First-principles data

r²SCAN run on Ba2CuSe3 (Immm, orthorhombic) finished: unit-cell volume (12 atoms) = 363.9 Å³
GGA-PBE run on La4Rh3 (I-43d, cubic) finished: unit cell volume = 732.8 Å³, number of atoms in the cell = 28
SevenNet-0+D3(BJ) (machine-learned potential) run on HfN2OSi (Cc, monoclinic) finished: conventional cell volume (Z = 4) = 302.7 Å³, volume per atom = 15.14 Å³
r²SCAN run on Al2CuHf2N5 (R-3m, rhombohedral) finished: unit cell volume (hexagonal axes) = 355.2 Å³, number of atoms in the cell = 30
rev-vdW-DF2 run on PS3F (Pc) finished: unit cell volume = 226.1 Å³, number of formula units Z = 2
HSEsol run on LuCo3B2 (P6/mmm) finished: cell volume V = 61.56 Å³, number of formula units Z = 1
r²SCAN run on Ag2B8Hf4Sc (P3m1, trigonal) finished: unit cell volume (Z = 1) = 177.4 Å³
GGA-PBEsol run on Hf2RuAu6 (C2/m) finished: unit cell volume (Z = 2) = 307.7 Å³
GGA-PBEsol run on TaIrCo (P63/mmc) finished: conventional cell volume (6 atoms) = 81.84 Å³
PET-OMat-S (machine-learned potential) run on Ge3MgNi4Y2 (P-4m2, tetragonal) finished: unit cell volume = 164.1 Å³, number of formula units Z = 1
GGA-PBEsol run on Mo2S4Ti (C2/m, monoclinic) finished: volume of the unit cell = 222.4 Å³, number of atoms in the cell = 14, volume per atom = 15.89 Å³
GGA-PBEsol run on Ba3SrNb2O9 (P63/mmc) finished: cell volume = 492.6 Å³, number of atoms in the cell = 30
r²SCAN run on GaRh5Ti2 (Pbam, orthorhombic) finished: unit cell volume (Z = 2) = 223.4 Å³
HSE06+D3(BJ) run on Cl5GaH2 (P1, triclinic) finished: cell volume V = 188.3 Å³, number of formula units Z = 1
r²SCANh run on Au2Ti (I4/mmm, tetragonal) finished: volume of the conventional unit cell = 100.9 Å³, number of formula units Z = 2, volume per atom = 16.82 Å³
rev-vdW-DF2 run on KNbO2 (P63/mmc) finished: unit cell volume (8 atoms) = 101.0 Å³
r²SCAN run on Cu2MgO4 (I41/a, tetragonal) finished: cell volume V = 268.5 Å³, number of atoms in the cell = 28
PBE+SOC run on Ga2AlN3 (P3m1) finished: unit cell volume = 68.33 Å³, number of formula units Z = 1
GGA-PBEsol run on macedonite (lead(II) titanate) finished: conventional cell volume (Z = 1) = 63.17 Å³, volume per atom = 12.63 Å³
r²SCAN run on Pb2BrCl3 (R3m) finished: volume of the conventional unit cell (hexagonal axes) = 540.4 Å³, number of atoms in the cell = 18, volume per atom = 30.02 Å³
HSE run on C2Nb3 (Cmcm, orthorhombic) finished: unit-cell volume (20 atoms) = 247.9 Å³
r²SCAN run on TiGeSi2O8 (P3) finished: unit cell volume = 212.4 Å³, number of formula units Z = 1
r²SCAN run on TiPtSi2 (Pmn21) finished: unit cell volume = 114.9 Å³, number of formula units Z = 2
r²SCAN+rVV10 run on Ba3O4Pd (Pmmm, orthorhombic) finished: conventional cell volume (Z = 1) = 145.7 Å³